DD-r²SCANH predicts that ferroelectric NaNO$_{2}$ has an excess of the least direct gap over the band gap by DD-r2SCANH of 0.21 eV.
DD-r²SCANH with spin-orbit coupling predicts that K2ScReO6 (Fm-3m) has an excess of the least direct gap over the band gap by DD-r2SCANH of 0.00 eV.
DD-r²SCANH with spin-orbit coupling predicts that BaHCl (P4/nmm) has an excess of the least direct gap over the band gap by DD-r2SCANH of 0.00 eV.
DD-r²SCANH with spin-orbit coupling gives Cs$_{2}$BrClF$_{2}$ (Cmmm) an excess of the least direct gap over the band gap by DD-r2SCANH of 0.07 eV.
DD-r²SCANH with spin-orbit coupling gives Li$_{7}$BiO$_{6}$ (R3) an excess of the least direct gap over the band gap by DD-r2SCANH of 0.09 eV.
DD-r²SCANH with spin-orbit coupling predicts that Yb$_{2}$LuNbO$_{6}$ (R3) has an excess of the least direct gap over the band gap by DD-r2SCANH of 0.00 eV.
DD-r²SCANH with spin-orbit coupling predicts that Cu3NbSe2S2 (Cmm2) has an excess of the least direct gap over the band gap by DD-r2SCANH of 0.50 eV.
DD-r²SCANH with spin-orbit coupling predicts that RbCuBr$_{2}$ (P4$_{2}$/m) has an excess of the least direct gap over the band gap by DD-r2SCANH of 0.00 eV.
DD-r²SCANH predicts that KNO (P$\bar{1}$) has an excess of the least direct gap over the band gap by DD-r2SCANH of 0.00 eV.
DD-r²SCANH with spin-orbit coupling gives LaPSeS$_{3}$ (P2$_{1}$/c) an excess of the least direct gap over the band gap by DD-r2SCANH of 0.00 eV.
DD-r²SCANH with spin-orbit coupling predicts that LiSrAs (Pnma) has an excess of the least direct gap over the band gap by DD-r2SCANH of 0.00 eV.
DD-r²SCANH with spin-orbit coupling gives LaTeCl (P4/nmm) an excess of the least direct gap over the band gap by DD-r2SCANH of 0.00 eV.
DD-r²SCANH with spin-orbit coupling predicts that CsCuTe (P6$_{3}$/mmc) has an excess of the least direct gap over the band gap by DD-r2SCANH of 0.14 eV.
DD-r²SCANH with spin-orbit coupling gives MoO$_{3}$ (R3c) an excess of the least direct gap over the band gap by DD-r2SCANH of 0.09 eV.
DD-r²SCANH gives beta-Ca$_{3}$Al$_{2}$N$_{4}$ an excess of the least direct gap over the band gap by DD-r2SCANH of 0.00 eV.
DD-r²SCANH gives NaLi$_{2}$AlF$_{6}$ (R3) an excess of the least direct gap over the band gap by DD-r2SCANH of 0.02 eV.
DD-r²SCANH with spin-orbit coupling predicts that TeO$_{2}$ (Fdd2) has an excess of the least direct gap over the band gap by DD-r2SCANH of 0.72 eV.
DD-r²SCANH with spin-orbit coupling gives Pb$_{4}$Al$_{2}$O$_{7}$ (P$\bar{3}$m1) an excess of the least direct gap over the band gap by DD-r2SCANH of 0.31 eV.
DD-r²SCANH with spin-orbit coupling predicts that GaRhO3 (C2/m) has an excess of the least direct gap over the band gap by DD-r2SCANH of 0.04 eV.
DD-r²SCANH with spin-orbit coupling gives Cd$_{4}$OF$_{6}$ (P4$_{2}$/nmc) an excess of the least direct gap over the band gap by DD-r2SCANH of 0.00 eV.
DD-r²SCANH with spin-orbit coupling predicts that CsKAs$_{2}$O$_{6}$ (P2$_{1}$) has an excess of the least direct gap over the band gap by DD-r2SCANH of 0.00 eV.
DD-r²SCANH with spin-orbit coupling predicts that YPaO$_{4}$ (C2/m) has an excess of the least direct gap over the band gap by DD-r2SCANH of 0.06 eV.
DD-r²SCANH with spin-orbit coupling gives PTeO$_{3}$F$_{3}$ (P2$_{1}$/c) an excess of the least direct gap over the band gap by DD-r2SCANH of 0.15 eV.
DD-r²SCANH gives K$_{4}$S$_{3}$Cl$_{2}$ (Pmn2$_{1}$) an excess of the least direct gap over the band gap by DD-r2SCANH of 0.04 eV.
DD-r²SCANH with spin-orbit coupling predicts that PbCrO$_{4}$ (P2$_{1}$/c) has an excess of the least direct gap over the band gap by DD-r2SCANH of 0.08 eV.
DD-r²SCANH with spin-orbit coupling gives GaAlAs$_{2}$ (P$\bar{4}$m2) an excess of the least direct gap over the band gap by DD-r2SCANH of 0.00 eV.
DD-r²SCANH with spin-orbit coupling predicts that Cs$_{2}$PdAs$_{2}$ (Cmcm) has an excess of the least direct gap over the band gap by DD-r2SCANH of 0.35 eV.
DD-r²SCANH with spin-orbit coupling gives Ag4SiO4 (P42/n) an excess of the least direct gap over the band gap by DD-r2SCANH of 0.50 eV.
DD-r²SCANH with spin-orbit coupling gives GaNbO$_{4}$ (I4$_{1}$md) an excess of the least direct gap over the band gap by DD-r2SCANH of 0.00 eV.
DD-r²SCANH with spin-orbit coupling gives BaCu2SnS4 (P3121) an excess of the least direct gap over the band gap by DD-r2SCANH of 0.01 eV.
DD-r²SCANH with spin-orbit coupling predicts that orthorhombic HgO has an excess of the least direct gap over the band gap by DD-r2SCANH of 0.46 eV.
DD-r²SCANH with spin-orbit coupling predicts that BaCa(CO$_{3}$)$_{2}$ (P6$_{3}$/m) has an excess of the least direct gap over the band gap by DD-r2SCANH of 0.00 eV.